| Compound | Space group | Theory | ΔE_f [eV atom⁻¹] |
|---|---|---|---|
| tetragonal cerium nickel arsenide (CeNiAs2) | P4/nmm, #129 | PBEsol | -0.91 |
| tetragonal intermetallic Pt8Pd | I4/mmm, #139 | PET-OMat-S (machine-learned potential) | -0.01 |